Calculated properties

1. C13H10CdCl2N6 in P-1: r2SCAN+rVV10 shifted to the HSE06 gap photon energy at which the direct absorption coefficient reaches 1 μm⁻¹ 3.86 eV, computed offset of the absorption onset above the band gap 0.10 eV, photon energy at which the direct absorption coefficient reaches 10 μm⁻¹ 4.18 eV, coefficient of direct absorption for 589 nm light 0.00 per μm, ideal solar cell efficiency for a 0.5 μm thick absorber with direct absorption only 0.2 %
2. zinc tantalate (ZnTa2O6) in Imm2, orthorhombic: r2SCAN shifted to the HSE06 gap photon energy at which the direct absorption coefficient reaches 1 μm⁻¹ 4.83 eV, computed offset of the absorption onset above the band gap 0.36 eV, photon energy at which the direct absorption coefficient reaches 10 μm⁻¹ 5.08 eV, coefficient of direct absorption for 589 nm light 0.00 per μm, ideal solar cell efficiency for a 0.5 μm thick absorber with direct absorption only 0.0 %
3. Br6MgPa in C2/m, monoclinic: r2SCAN+rVV10 shifted to the HSE06 gap photon energy at which the direct absorption coefficient reaches 1 μm⁻¹ 4.56 eV, computed offset of the absorption onset above the band gap 1.31 eV, photon energy at which the direct absorption coefficient reaches 10 μm⁻¹ 5.56 eV, coefficient of direct absorption for 589 nm light 0.00 per μm, ideal solar cell efficiency for a 0.5 μm thick absorber with direct absorption only 0.4 %
4. Cl6GaRb2Ti in C2/m, monoclinic: r2SCAN+U+rVV10 shifted to the HSE06 gap photon energy at which the direct absorption coefficient reaches 1 μm⁻¹ 3.05 eV, computed offset of the absorption onset above the band gap 0.25 eV, photon energy at which the direct absorption coefficient reaches 10 μm⁻¹ 3.20 eV, coefficient of direct absorption for 589 nm light 0.00 per μm, ideal solar cell efficiency for a 0.5 μm thick absorber with direct absorption only 4.5 %
5. Cl6KYZn in P-31c, trigonal: r2SCAN+rVV10 shifted to the HSE06 gap photon energy at which the direct absorption coefficient reaches 1 μm⁻¹ 6.02 eV, computed offset of the absorption onset above the band gap 0.03 eV, photon energy at which the direct absorption coefficient reaches 10 μm⁻¹ 6.34 eV, coefficient of direct absorption for 589 nm light 0.00 per μm, ideal solar cell efficiency for a 0.5 μm thick absorber with direct absorption only 0.0 %
6. LiTlCrO4 in P63: r2SCAN shifted to the HSE06 gap photon energy at which the direct absorption coefficient reaches 1 μm⁻¹ 3.86 eV, computed offset of the absorption onset above the band gap 0.13 eV, photon energy at which the direct absorption coefficient reaches 10 μm⁻¹ 4.00 eV, coefficient of direct absorption for 589 nm light 0.00 per μm, ideal solar cell efficiency for a 0.5 μm thick absorber with direct absorption only 0.1 %
7. C4H5ON2I in P-1: r2SCAN+rVV10 shifted to the HSE06 gap photon energy at which the direct absorption coefficient reaches 1 μm⁻¹ 4.86 eV, computed offset of the absorption onset above the band gap 0.28 eV, photon energy at which the direct absorption coefficient reaches 10 μm⁻¹ 5.10 eV, coefficient of direct absorption for 589 nm light 0.00 per μm, ideal solar cell efficiency for a 0.5 μm thick absorber with direct absorption only 0.0 %
8. F6NaSn2Tl in R3, rhombohedral: r2SCAN+rVV10 shifted to the HSE06 gap photon energy at which the direct absorption coefficient reaches 1 μm⁻¹ 4.56 eV, computed offset of the absorption onset above the band gap 0.44 eV, photon energy at which the direct absorption coefficient reaches 10 μm⁻¹ 4.57 eV, coefficient of direct absorption for 589 nm light 0.00 per μm, ideal solar cell efficiency for a 0.5 μm thick absorber with direct absorption only 0.0 %
9. B3F3H3N3 in R-3c, rhombohedral: r2SCAN+rVV10 shifted to the HSE06 gap photon energy at which the direct absorption coefficient reaches 1 μm⁻¹ 7.98 eV, computed offset of the absorption onset above the band gap 0.98 eV, photon energy at which the direct absorption coefficient reaches 10 μm⁻¹ 8.12 eV, coefficient of direct absorption for 589 nm light 0.00 per μm, ideal solar cell efficiency for a 0.5 μm thick absorber with direct absorption only 0.0 %
10. C22H14F2 in P-1, triclinic: r2SCAN+rVV10 shifted to the HSE06 gap photon energy at which the direct absorption coefficient reaches 1 μm⁻¹ 3.85 eV, computed offset of the absorption onset above the band gap 0.07 eV, photon energy at which the direct absorption coefficient reaches 10 μm⁻¹ 3.87 eV, coefficient of direct absorption for 589 nm light 0.00 per μm, ideal solar cell efficiency for a 0.5 μm thick absorber with direct absorption only 0.2 %
11. Ag3F7Pt in Cm, monoclinic: r2SCAN shifted to the HSE06 gap photon energy at which the direct absorption coefficient reaches 1 μm⁻¹ 3.25 eV, computed offset of the absorption onset above the band gap 0.44 eV, photon energy at which the direct absorption coefficient reaches 10 μm⁻¹ 3.49 eV, coefficient of direct absorption for 589 nm light 0.00 per μm, ideal solar cell efficiency for a 0.5 μm thick absorber with direct absorption only 2.4 %
12. Mo2O8ScTl in P-3m1, trigonal: r2SCAN shifted to the HSE06 gap photon energy at which the direct absorption coefficient reaches 1 μm⁻¹ 4.88 eV, computed offset of the absorption onset above the band gap 0.07 eV, photon energy at which the direct absorption coefficient reaches 10 μm⁻¹ 5.20 eV, coefficient of direct absorption for 589 nm light 0.00 per μm, ideal solar cell efficiency for a 0.5 μm thick absorber with direct absorption only 0.0 %
13. Rb3KCdCl6 in R-3c: r2SCAN+rVV10 shifted to the HSE06 gap photon energy at which the direct absorption coefficient reaches 1 μm⁻¹ 5.80 eV, computed offset of the absorption onset above the band gap 0.26 eV, photon energy at which the direct absorption coefficient reaches 10 μm⁻¹ 6.23 eV, coefficient of direct absorption for 589 nm light 0.00 per μm, ideal solar cell efficiency for a 0.5 μm thick absorber with direct absorption only 0.0 %
14. Cm2GeMoO8 in I-4, tetragonal: r2SCAN shifted to the HSE06 gap photon energy at which the direct absorption coefficient reaches 1 μm⁻¹ 3.84 eV, computed offset of the absorption onset above the band gap 0.13 eV, photon energy at which the direct absorption coefficient reaches 10 μm⁻¹ 3.92 eV, coefficient of direct absorption for 589 nm light 0.00 per μm, ideal solar cell efficiency for a 0.5 μm thick absorber with direct absorption only 0.2 %
15. CuKO in I4/mmm, tetragonal: r2SCAN shifted to the HSE06 gap photon energy at which the direct absorption coefficient reaches 1 μm⁻¹ 3.10 eV, computed offset of the absorption onset above the band gap 0.20 eV, photon energy at which the direct absorption coefficient reaches 10 μm⁻¹ 3.95 eV, coefficient of direct absorption for 589 nm light 0.00 per μm, ideal solar cell efficiency for a 0.5 μm thick absorber with direct absorption only 3.3 %
16. F6GaMo in R-3, rhombohedral: r2SCAN+U shifted to the HSE06 gap photon energy at which the direct absorption coefficient reaches 1 μm⁻¹ 4.76 eV, computed offset of the absorption onset above the band gap 0.42 eV, photon energy at which the direct absorption coefficient reaches 10 μm⁻¹ 7.94 eV, coefficient of direct absorption for 589 nm light 0.00 per μm, ideal solar cell efficiency for a 0.5 μm thick absorber with direct absorption only 0.0 %